DFT results

We ran r2SCAN+U+rVV10 on FeCl2·2H2O (Immm) and found that its net magnetisation per formula unit is 0.00 Bohr magnetons.

We ran r2SCAN on hexagonal RbGdPt6Be2 (P6/mmm) and found that its total magnetic moment is 7.1 μB per formula unit.

When perite (PbBiO2Cl) is calculated with r2SCAN, the total magnetic moment is 0.00 μB per formula unit.

When hexagonal SrPd2In (P63/mmc) is calculated with r2SCAN, the net magnetisation per formula unit is 0.00 Bohr magnetons.